Calculated properties

[r2SCAN+D3(BJ)] monoclinic C2H6Cd (space group #14): unit cell volume = 182.5 Å³, number of formula units Z = 2
[MACE-MPA-0 (machine-learned potential)] orthorhombic scandium oxide Sc4O (space group #64): unit cell volume (Z = 4) = 387.8 Å³
[MACE-MPA-0 (machine-learned potential)] CoFe3N4 (space group Pc): unit cell volume = 151.4 Å³, number of formula units Z = 2, volume per atom = 9.464 Å³
[PET-OMAD-S (machine-learned potential)] monoclinic Pb6Se5Te (space group #12): unit cell volume = 702.3 Å³, number of formula units Z = 2
[DFT-HSE06] stannite copper zinc silicon sulfide (space group #121): unit cell volume (Z = 2) = 292.5 Å³
[DFT-r2SCAN] monoclinic mercury chloride Hg5Cl4 (space group #12): unit cell volume (Z = 2) = 512.3 Å³, volume per atom = 28.46 Å³
[DFT-HSE06] CaB2O4 (space group P21/c): unit cell volume = 501.8 Å³, number of formula units Z = 8
[DFT-r2SCAN] orthorhombic K-Ag-Cd compound KAg3Cd2 (space group #63): unit cell volume = 605.0 Å³, number of atoms in the cell = 24, volume per atom = 25.21 Å³
[DFT-r2SCAN] NaNd3Al2O8 (space group Amm2): unit cell volume = 333.2 Å³, number of atoms in the cell = 28, volume per atom = 11.90 Å³
[DFT-PBEsol] orthorhombic yttrium iron cobalt germanide Y2Fe3CoGe4 (space group #21): unit cell volume (20 atoms) = 308.5 Å³, volume per atom = 15.42 Å³
[DFT-PBE] orthorhombic titanium niobium germanide TiNbGe4 (space group #22): unit cell volume (24 atoms) = 390.7 Å³
[DFT-r2SCAN] hexagonal Pr4N3Br (space group #194): unit cell volume (Z = 2) = 322.2 Å³
[DFT-r2SCAN] W3Ni4Pt2 (space group Immm): unit cell volume = 238.1 Å³, number of atoms in the cell = 18
[DFT-PBEsol] tetragonal CsRbRhCl4Br2 (space group #119): unit cell volume (Z = 2) = 514.7 Å³
[r2SCAN+rVV10] NaCuO (space group I4/mmm): unit cell volume (24 atoms) = 351.4 Å³
[DFT-r2SCAN] orthorhombic niobium platinum silicide NbPtSi (space group #62): unit cell volume (12 atoms) = 182.3 Å³
[DFT-r2SCAN] orthorhombic In5GaP4Sb2 (space group #25): unit cell volume = 331.3 Å³, number of atoms in the cell = 12, volume per atom = 27.61 Å³
[r2SCAN+rVV10] triclinic C28H34N4O4 (space group #2): unit cell volume = 603.4 Å³, number of atoms in the cell = 70
[DFT-PBEsol] tetragonal NaCuB2Te4 (space group #97): unit cell volume (16 atoms) = 340.1 Å³, volume per atom = 21.26 Å³
[TM] hexagonal Au-Ag compound Au5Ag (space group #189): unit cell volume = 102.3 Å³, number of atoms in the cell = 6, volume per atom = 17.06 Å³
[PET-MAD-S 1.6 (machine-learned potential)] cubic Ag-Pd compound Ag3Pd (space group #221): unit cell volume = 66.95 Å³, number of atoms in the cell = 4
[PET-OMat-S (machine-learned potential)] MnSTe (space group F-43m): unit cell volume (48 atoms) = 929.5 Å³
[DFT-r2SCAN] tetragonal Lu3O4Br (space group #123): unit cell volume = 130.8 Å³, number of atoms in the cell = 8, volume per atom = 16.35 Å³
[r2SCAN+SOC] RhPtAl2 (space group Pmmm): unit cell volume = 55.17 Å³, number of atoms in the cell = 4